When orthorhombic yttrium monoaluminate is calculated with DFT (r2SCAN), the linear thermal expansion coefficient αa at 300 K is 2.9 ppm/°C, the αb (300 K) is 8.8 ppm/°C and the c-axis CTE at 300 K is 8.8 ppm/°C. In experiments on it, the linear thermal expansion coefficient is 9 10⁻⁶/K (perovskite, single crystal).